Simulation summary

Al<sub>2</sub>HgMg<sub>4</sub>Te<sub>8</sub> (#119)
functional: r2SCAN+rVV10
conventional cell volume: 985.5 Å³
number of atoms in the cell: 30